Within DFT-PBEsol, Ti3NiSi4 (space group Pm) is found to have a volume of the unit cell of 110.0 Å³, a number of atoms in the cell of 8 and a volume per atom of 13.75 Å³.
Y2ScCu2AgO6 (space group C2) was studied in DFT-PBEsol, where its volume of the unit cell (Z = 2) equals 349.1 Å³.
LaLu2F3At6 (space group Cm) was studied in PET-MAD-S 1.6+D3(BJ) (machine-learned potential), where its unit-cell volume equals 709.8 Å³ and its number of atoms in the cell equals 24.
Within DFT-HSE06, Al2InMn (space group I4/mmm) (remark: doubtful) is found to have a volume of the unit cell (8 atoms) of 146.3 Å³.
Within PET-MAD-S 1.6 (machine-learned potential), LaZrCu (space group Cmcm) is found to have a volume of the conventional unit cell (Z = 4) of 278.7 Å³.
Within DFT (LDA), TaHfSi4 (space group Pmma) is found to have a unit-cell volume (Z = 2) of 180.2 Å³ and a volume per atom of 15.01 Å³.
AlIn7N7As (space group Pm) was studied in DFT-r2SCAN, where its unit cell volume equals 259.4 Å³ and its number of formula units Z equals 1.
D022 Al3Ta was studied in DFT-PBEsol, where its cell volume equals 125.2 Å³ and its number of formula units Z equals 2.